First-principles data

C3H9N3O3 [P-1, triclinic] was studied in HSE06, where its computed direct gap E_g^dir equals 5.69 eV and its computed band gap with SOC equals 5.63 eV.

Within HSE06, CeLaBr6 [P-6, hexagonal] is found to have a computed direct gap E_g^dir of 4.38 eV.